Simulation summary

Compound	Symmetry	Functional	States at the Fermi level [per eV per atom]
Cu₄Sr₃Ge₄	Immm, No. 71	r2SCAN meta-GGA	0.40
In₃Ti₄	P6₃/m, No. 176	r2SCAN meta-GGA	0.45
Ru₃Nb₁₃	Amm2, No. 38	r2SCAN meta-GGA	0.62
Pt₂BiSe₃	P3̄m1, No. 164	r2SCAN+rVV10	0.39
CuPdY₂	P2₁/m, No. 11	r2SCAN meta-GGA	0.55
Cu₂Pt₅Pd₂	C2/m, No. 12	r2SCAN meta-GGA	1.23
Pd₂IrZr₃	Cmmm, No. 65	r2SCAN meta-GGA	0.91
BiBa₂Te₄	C2/m, No. 12	r2SCAN+rVV10	0.33
Sr2PdPtBi4	Amm2	r2SCAN+rVV10	0.35
Zn₂Pt₂Y	P2₁/m, No. 11	r2SCAN meta-GGA	0.39
RhSr₂Si	R3m, No. 160	r2SCAN+rVV10	0.80
YYb₃S₆	P2₁/m, No. 11	r2SCAN meta-GGA	0.54
NiBaAs	Pnma, No. 62	r2SCAN+rVV10	0.80
OsNiLuSi₂	I4̄m2, No. 119	r2SCAN meta-GGA	0.37
AmRa₄O₅	I4, No. 79	r2SCAN meta-GGA	0.14
Ga₇Ag₂Ca₃	R3̄m, No. 166	r2SCAN meta-GGA	0.34